DFT results

Boltzmann equation in r²SCAN gives CaGaO4B (space group Ccc2, #37) a fraction of the phonon thermal conductivity carried by interband tunneling at 300 K (r2SCAN BTE) of 14.00 %, a κL,max/κL,min at 300 K (r2SCAN, BTE) of 1.36, a smallest principal value of the lattice thermal conductivity tensor at 300 K from the Boltzmann transport equation with r²SCAN of 3.00 W m⁻¹ K⁻¹, a r2SCAN average phonon linewidth-to-frequency ratio at 300 K of 2.5 % and an isotropic average of the lattice thermal conductivity tensor at 300 K (Boltzmann transport, r2SCAN meta-GGA) of 3.46 W m⁻¹ K⁻¹.